Crystal; Symmetry; Functional; Volume of the conventional unit cell [Å³]; Number of formula units Z
GaInP2; #8; DFT (PBEsol); 543.5; 6